r2SCAN meta-GGA gives the LaPtSi2 (001) surface [Cmcm, no. 63] a work function of 3.82 eV.

r2SCAN meta-GGA gives the (10-10) surface of ScAl3 [P63/mmc] (ending in half a plane of Al over Sc) a work function of 4.17 eV.

GGA-PBEsol predicts that the W2Fe3Si (10-10) surface [P63/mmc, no. 194] (12.2 Å film) has a work function of 4.83 eV.

r²SCAN-L gives the YRh2Zn2 (100) surface [P4/mbm, no. 127] (14.4 Å film) a work function of 4.33 eV.

r²SCAN+SOC predicts that the (10-10) surface of Ti3W3Al2 [R32] (10.2 Å film) has a work function of 4.01 eV.

r2SCAN meta-GGA gives the Mn3AuN (110) surface [Pm-3m, no. 221] (top layer 2 Mn, then MnAuN) a work function of 3.90 eV.

rMS-RPBEl predicts that the Ca4Zn2Al (10-11) surface [R-3m, no. 166] (8.7 Å film) has a work function of 2.41 eV.

r2SCAN meta-GGA predicts that the LuIrSn (10-10) surface [P-62m, no. 189] (6.4 Å film) has a work function of 3.72 eV.

r2SCAN meta-GGA gives the (100) surface of ZrTi2Al5 [I4/mmm] a work function of 4.21 eV.

r2SCAN meta-GGA gives the (010) surface of Zr3Co [Cmcm] (ending in Zr over 2 Zr) a work function of 3.79 eV.

r2SCAN meta-GGA predicts that the (101) surface of Hf2Ag [I4/mmm] (ending in Ag over Hf) has a work function of 3.99 eV.

r2SCAN meta-GGA predicts that the LuSn2 (001) surface [Cmcm, no. 63] (top layer LuSn2, then LuSn2) has a work function of 3.93 eV.

r2SCAN meta-GGA predicts that the ZrNi2P2 (101) surface [I4/mmm, no. 139] (top layer Zr, then Ni) has a work function of 3.57 eV.

r2SCAN meta-GGA predicts that the CaCu5-type lanthanum pentanickel (10-11) surface [P6/mmm, no. 191] (top layer half a plane of Ni, then Ni and Ni) has a work function of 4.19 eV. In the lab, LaNi5 (phase not stated) shows a work function of 3.47 eV (1200 to 1450 K, thermionic, at maximum emission current, thermionic emission).

r2SCAN meta-GGA gives the Li2Rh2H3 (100) surface [Cmmm, no. 65] a work function of 3.14 eV.

r2SCAN meta-GGA predicts that the (001) surface of CaNi2As2 [I4/mmm] (no spin) has a work function of 2.51 eV.